DFT results

formula; symmetry; theory; remark; result
Zr2NbRuN4; No. 25; r2SCAN+rVV10; -; "unit-cell volume (Z = 1) 93.09 Å³; volume per atom 11.64 Å³"
Ag18BiIn8Al9O36; No. 164; r2SCANh; -; "unit-cell volume 928.8 Å³; number of formula units Z 1; volume per atom 12.90 Å³"
GeSiO4; Cmmm; PBEsol; -; "unit-cell volume 103.5 Å³; number of atoms in the cell 12"
2H-barium manganite; No. 194; MACE-MPA-0 (machine-learned potential); -; "unit-cell volume 144.4 Å³; number of atoms in the cell 10; volume per atom 14.44 Å³"
Bi4As2Se3; P-3m1; r2SCAN; -; "unit-cell volume 266.8 Å³; number of atoms in the cell 9"
PbRu2SnO6; No. 123; LDA; -; "unit-cell volume (10 atoms) 117.0 Å³; volume per atom 11.70 Å³"
Ta4Zr; No. 87; EAM (force field); -; unit-cell volume (10 atoms) 187.8 Å³
mercury chromium sulfide; No. 227; rVV10; -; "unit-cell volume 1120 Å³; number of formula units Z 8"
Al4TeSe2S; P3m1; PBE+D4; -; "unit-cell volume 200.6 Å³; number of atoms in the cell 8; volume per atom 25.08 Å³"
ZrVC2; No. 166; PET-OMAD-S (machine-learned potential); -; "unit-cell volume (hexagonal axes) 127.1 Å³; number of formula units Z 3"
In5AlP6; No. 115; PET-OMat-S (machine-learned potential); -; unit-cell volume (Z = 1) 304.6 Å³
CoPtPdNi; P4mm; PET-OMat-S (machine-learned potential); -; unit-cell volume (4 atoms) 53.19 Å³
rocksalt sodium fluoride; No. 225; PBE; -; "unit-cell volume 103.3 Å³; number of formula units Z 4"
Cr5B2; Pmmn; r2SCAN; -; "unit-cell volume 284.5 Å³; number of formula units Z 4"
HfSnO4; Pmma; PBE; -; unit-cell volume (12 atoms) 360.1 Å³
LiNiF4; No. 5; r2SCAN+U; -; "unit-cell volume 374.0 Å³; number of atoms in the cell 36"
L12 CoPd3; -; BLYP; -; "unit-cell volume (Z = 1) 61.19 Å³; volume per atom 15.30 Å³"
PaH2; No. 225; PBEsol; -; "unit-cell volume 142.4 Å³; number of atoms in the cell 12"
6H-perovskite Ba3ZnOs2O9; -; r2SCAN; -; "unit-cell volume 410.4 Å³; number of atoms in the cell 30"
PbFCl-type SrFI; -; PBE+D3(BJ); doubtful: it relaxed to a cell whose proportions differ from the given one's by over 8%; unit-cell volume (6 atoms) 159.7 Å³
RhSeI; No. 11; SevenNet-0+D3(BJ) (machine-learned potential); doubtful: it relaxed to a cell whose proportions differ from the given one's by over 8%; "unit-cell volume 146.3 Å³; number of formula units Z 2"
TaNb2Be2; No. 127; r2SCAN; -; "unit-cell volume 142.2 Å³; number of atoms in the cell 10"
FeCo3; No. 166; HISS; -; unit-cell volume (hexagonal axes, Z = 3) 146.5 Å³
HfNi4P2; No. 136; r2SCAN; -; "unit-cell volume (Z = 2) 166.7 Å³; volume per atom 11.91 Å³"